We ran HSE06 hybrid DFT on the La–Ca complex (La_Hf–Ca_Hf) in monoclinic HfO2 [P2_1/c, no. 14] (remark: shallow levels aren't counted) and found that its lower limit of the stable charge-state range is -3 e.